{"compound": "tetragonal Ag2Au", "space_group": "I4/mmm", "system": "biaxially strained by +3% in the (001) plane, cell otherwise fixed", "method": "DFT-r2SCAN", "lowest optical phonon frequency at Γ (imaginary shown as negative) [cm-1]": 70.15}